Computed values

Task: estimate the r2SCAN+U result for NaLaCo₂O₅ (space group Pnma).
Answer: shear modulus 64 GPa and Young's modulus 170 GPa

Q: What does r2SCAN+rVV10 give for Ge₃Te₄ (space group R3̄m)?
A: The barrier to sliding is 1.68 meV/Å² and the barrier to sliding, at the harder gap if there are two is 1.68 meV/Å².

In experiments on YCo3B2 (P6/mmm), a = 5.033 Å (298 K).
Task: estimate the r2SCAN result for YCo₃B₂ (space group P6/mmm).
Answer: density 7.457 g/cm³, mean distance to the nearest neighbour 2.203 Å, lattice constant a 4.999 Å, lattice constant c 2.956 Å and mean distance from the Y site to its 20 nearest neighbours 2.904 Å

Task: estimate the r2SCAN with HSE06 band edges result for a substitutional S impurity at the O site in AgMoO₂(PO₄) (space group P2₁/c) (site 4e at 0.04 0.16 0.76, in the growth that favours it most).
Answer: formation energy with Fermi level at valence band top (charge +4) -1.72 eV, formation energy with Fermi level at valence band top (charge +3) -1.35 eV, formation energy with Fermi level at valence band top (charge +1) 0.20 eV and formation energy with Fermi level at valence band top (charge 0) 1.32 eV

Task: estimate the r2SCAN result for Zr₂Rh₅Ga (space group Pbam).
Answer: mean interband ε2 from 800 to 2500 nm 30

Q: What does r2SCAN give for TbCoSi (space group P4/nmm)?
A: The absorption of a small sphere in water (400 to 700 nm) is 18 μm²/μm³ and the absorption of a small sphere in water (700 to 1350 nm) is 6.8 μm²/μm³.

Q: What does r2SCAN+U give for brownmillerite Sr₂Fe₂O₅ (space group Ima2)?
A: The mean on site force constant (Sr) is 131 N/m, the mean on site force constant (Fe) is 280 N/m and the mean on site force constant (O) is 165 N/m.

Task: estimate the r2SCAN result for a random substitutional alloy of ScMn₀.₅Ag₀.₅Ge (space group P6̄2m).
Answer: mixing energy 14.1 meV/atom, interaction parameter 0.169 eV per shared site, density 6.16 g/cm³ and volume above Vegard's law 0.3 %